Simulation summary

Within DFT (r2SCAN), C (Fd-3m) is found to have a unit cell volume (8 atoms) of 45.12 Å³.
Co3O4 (tricobalt tetroxide) (Fd-3m, #227) was studied in r2SCAN+rVV10, where its conventional cell volume (56 atoms) equals 516.3 Å³.
Within PET-OMAD-S (machine-learned potential), LiNbO3 (lithium niobate) (P4/mbm, #127) is found to have a volume of the unit cell of 112.4 Å³ and a number of formula units Z of 2.
Within DFT-LDA, SnSi2O6 (C2) is found to have a cell volume (Z = 2) of 241.6 Å³ and a volume per atom of 13.42 Å³.
Within DFT (PBEsol), BiO2 (bismuth dioxide) (C2/c, #15) is found to have a cell volume V of 338.9 Å³, a number of atoms in the cell of 24 and a volume per atom of 14.12 Å³.
SrLu2Se4 (Fd-3m, #227) was studied in DFT (r2SCAN), where its volume of the unit cell (56 atoms) equals 1734 Å³.
Within PET-OMAD-S+D3(BJ) (machine-learned potential), CdZn2Se2Te (Cmc21) is found to have a volume of the unit cell (24 atoms) of 600.1 Å³.
Within r2SCAN+SOC, Be2Zn3CdSe4Te2 (P1, #1) is found to have a unit cell volume of 281.8 Å³ and a number of formula units Z of 1.
LiTiPtAl (F-43m, #216) was studied in r2SCAN+rVV10, where its cell volume V equals 226.4 Å³ and its number of atoms in the cell equals 16.
Within rigid-ion Morse (force field), MgAl2O4 (magnesium aluminate) (Cmcm, #63) is found to have a conventional cell volume of 238.2 Å³ and a number of formula units Z of 4.
Within PBE+U, Rb2Co3SnF12 (R-3m) is found to have a cell volume (hexagonal axes, 54 atoms) of 929.3 Å³.
Within optB88-vdW, LiAgInGaS4 (C2, #5) is found to have a volume of the conventional unit cell (16 atoms) of 369.7 Å³ and a volume per atom of 23.11 Å³.
Ca2ScNbO6 (I4/m, #87) was studied in DFT (PBEsol), where its unit cell volume equals 244.0 Å³, its number of atoms in the cell equals 20 and its volume per atom equals 12.20 Å³.
Sr2CuO3 (Immm) was studied in r2SCAN+rVV10, where its unit cell volume (12 atoms) equals 171.6 Å³.
Within SCAN+rVV10, OsO4 (osmium tetroxide) (I-42m, #121) is found to have a cell volume of 149.0 Å³, a number of atoms in the cell of 10 and a volume per atom of 14.90 Å³.
Ca2MgGeN (P4/mmm) was studied in DFT (r2SCAN), where its unit cell volume equals 98.75 Å³ and its number of atoms in the cell equals 5.
Pt2Al3 (P-3m1, #164) was studied in DFT (r2SCAN), where its conventional cell volume (Z = 1) equals 79.70 Å³.
Within DFT (r2SCAN), elpasolite Rb2NaCoF6 is found to have a unit cell volume (40 atoms) of 587.9 Å³ and a volume per atom of 14.70 Å³.
Within DFT (r2SCAN), YHgPb2 (P4/mmm, #123) is found to have a unit-cell volume of 106.6 Å³ and a number of atoms in the cell of 4.
Within DFT (PBEsol), TaTcIrAl (P-43m) is found to have a conventional cell volume (16 atoms) of 235.1 Å³ and a volume per atom of 14.69 Å³.
Within r2SCAN+rVV10, Cd5Te4Se (P3m1, #156) is found to have a unit cell volume of 666.8 Å³ and a number of formula units Z of 2.
CsCaInBr6 (P312) was studied in DFT (r2SCAN), where its volume of the conventional unit cell equals 370.9 Å³ and its number of atoms in the cell equals 9.
CsCrSe2 (R-3m) was studied in DFT-LDA, where its unit cell volume (hexagonal axes, Z = 3) equals 293.9 Å³ and its volume per atom equals 24.49 Å³.
Within TPSS, B6PSb5 (P3m1) is found to have a volume of the conventional unit cell of 206.5 Å³ and a number of atoms in the cell of 12.
Within PET-OMAD-S (machine-learned potential), Mg2CdBN3 (P63/mmc, #194) is found to have a unit cell volume of 190.0 Å³ and a number of atoms in the cell of 14.
Within SevenNet-l3i5 (machine-learned potential), ZrMoN2 (R-3m, #166) is found to have a volume of the conventional unit cell (hexagonal axes, Z = 3) of 137.1 Å³.
Ca2Zn3Al (Cm, #8) was studied in SG4, where its conventional cell volume (12 atoms) equals 248.7 Å³.
Within DFT (r2SCAN), Ag8CuSn2 (C2/m, #12) is found to have a unit cell volume of 392.0 Å³ and a number of atoms in the cell of 22.
Within DFT (r2SCAN), Rb2Li2ZrSe4 (C222) is found to have a unit cell volume of 544.8 Å³ and a number of atoms in the cell of 18.
Ra2BaAu2 (P4/mbm, #127) was studied in DFT (r2SCAN), where its unit cell volume equals 395.5 Å³, its number of formula units Z equals 2 and its volume per atom equals 39.55 Å³.
Sn3Ge5 (Cm) was studied in DFT (r2SCAN), where its volume of the unit cell equals 438.4 Å³ and its number of formula units Z equals 2.
CaHfBi2 (C2/m, #12) was studied in PET-OMAD-S (machine-learned potential), where its unit cell volume (Z = 2) equals 230.2 Å³ and its volume per atom equals 28.77 Å³.